Simulation summary

CrMo [Pm3̄m] was studied in MACE-MPA-0 (machine-learned potential), where its conventional cell volume (2 atoms) equals 27.41 Å³. CrZr3S6 [R-3] was studied in r2SCAN, where its unit cell volume (hexagonal axes, Z = 3) equals 615.6 Å³ and its volume per atom equals 20.52 Å³. Within PBEsol, Ti4CN3 [Cmmm] is found to have a unit cell volume of 151.1 Å³ and a number of formula units Z of 2. Within r2SCAN+rVV10, RaPb3Se4 [Cmmm] is found to have a unit cell volume (16 atoms) of 503.5 Å³. Within SevenNet-l3i5 (machine-learned potential), Sr₂Si₂S₅O [I4/mmm] is found to have a volume of the conventional unit cell (20 atoms) of 376.0 Å³ and a volume per atom of 18.80 Å³. Within SG4, Zn4Si4Bi6SbP [P1] is found to have a unit-cell volume of 445.8 Å³ and a number of formula units Z of 1. In₂GaAlN₄ [I4̄] was studied in r2SCAN, where its cell volume equals 208.2 Å³ and its number of formula units Z equals 2. LiHgP [F-43m] was studied in PET-MAD-S 1.6+D3(BJ) (machine-learned potential), where its volume of the conventional unit cell equals 222.5 Å³ and its number of formula units Z equals 4. Ta₂AlO₆ [P4₂/mnm] was studied in r2SCAN+rVV10, where its cell volume equals 191.3 Å³ and its number of formula units Z equals 2. RbTi₂(PO₄)₃ [R3̄c] was studied in vdW-DF2, where its unit cell volume (hexagonal axes, 108 atoms) equals 1499 Å³. Within r2SCAN, HfZr₂Rh₃ [P3̄m1] is found to have a unit cell volume (Z = 1) of 105.1 Å³. Within PBEsol, Ti₂Sn [I4/mmm] is found to have a volume of the unit cell of 106.6 Å³ and a number of formula units Z of 2.